r²SCAN run on tetragonal Cu₂Mg₅Zn₁₀Te₁₆ [I4̄2m] finished: calculated density = 5.08 g/cc, decomposition energy (negative if stable) = 55 meV/atom, cohesive energy Ec = 2.66 eV per atom
r²SCAN run on a-Zr–Ti (56 at.% Zr and 44 at.% Ti) (remark: a learned potential made the glass) finished: mass density (ρ) = 5.788 g/cc, mean coordination number (MCN) = 12.04, bond length (mean) = 3.066 Å, formation energy = 0.139 eV per atom